Calculated properties

Ba3SrNi2Bi2O12 (P-4m2); v2-sregTM; density of states within about 0.4 eV of the Fermi level 0.228 states/eV per atom
cubic ScHfAl4 (F-43m); PET-OMat-S (machine-learned potential); lowest optical phonon at the zone centre (negative if imaginary) 143.6 cm⁻¹